DFT results

crystal, symmetry, method, result
Zr3AlO, Cmcm, r2SCAN meta-GGA, superconducting gap 0.070 meV; London penetration depth 65 nm; coherence length 900 nm; Sommerfeld coefficient with phonon enhancement 7.9 mJ/(K² mol of formula units); states of both spins at Fermi level 0.48 per eV per atom; plasma energy 3.6 eV
Ba1 In2 Ir1, "Cmcm, #63", r2SCAN meta-GGA, superconducting gap 0.035 meV; London penetration depth 64 nm; coherence length 2300 nm; Sommerfeld coefficient with phonon enhancement 6.1 mJ/(K² mol of formula units); states of both spins at Fermi level 0.45 per eV per atom; plasma energy 3.7 eV
Hf1 Ni2 Sb1, "P63/mmc, #194", PBEsol + SOC, superconducting gap 0.055 meV; London penetration depth 73 nm; coherence length 810 nm; Sommerfeld coefficient with phonon enhancement 9.2 mJ/(K² mol of formula units); states of both spins at Fermi level 0.69 per eV per atom; plasma energy 3.2 eV
B3 C1 Nb3, "Cmcm, #63", r2SCAN meta-GGA, superconducting gap 0.41 meV; gap spread 220 %; London penetration depth 59 nm; coherence length 180 nm; Sommerfeld coefficient with phonon enhancement 5.7 mJ/(K² mol of formula units); states of both spins at Fermi level 0.22 per eV per atom